Calculated properties

With revTPSS, we obtain for Zr6RuOs2 (space group I4/mmm) a net moment per formula unit of 0.00 μB.

With HSEsol, we obtain for TlCd2Cl5 (space group P-3m1) a magnetic moment of 0.00 μB per formula unit.

With r2SCAN meta-GGA, we obtain for Hf29TiO32N18 (space group Cm) (remark: the magnetic order is undecided) a total spin moment per formula unit of 2.00 μB.

Calculations on TlZr4Te5 (space group P-6m2) with r²SCAN+rVV10 yield a magnetic moment of 0.00 μB/formula unit.

With r2SCAN meta-GGA, we obtain for SrRh2P2 (space group I4/mmm) a net moment per formula unit of 0.00 μB.

Calculations on MnTcF6 (space group P2/c) with r2SCAN meta-GGA yield a total magnetic moment per formula unit of 0.00 μB.

With r2SCAN meta-GGA, we obtain for Y3Co (space group Pnma) a total spin moment of 0.00 μB per formula unit.

Calculations on CeZr2C2N (space group P4/nmm) with r2SCAN meta-GGA (remark: the magnetic order is undecided) yield a total magnetic moment of 0.31 μB per formula unit.

With r2SCAN meta-GGA, we obtain for Sr2GeP4 (space group I-42d) a magnetic moment per formula unit of 0.00 μB.

Calculations on FePt2In (space group P4/mmm) with HISS (remark: not the ground state) yield a total spin moment per formula unit of 3.69 μB.

Calculations on thorium pyrophosphate (ThP2O7) (space group Pa-3) with r2SCAN meta-GGA yield a total spin moment of 0.00 μB per formula unit.

With r2SCAN meta-GGA, we obtain for Mg3Ni4Bi3 (space group P3m1) a magnetic moment of 0.00 μB/formula unit.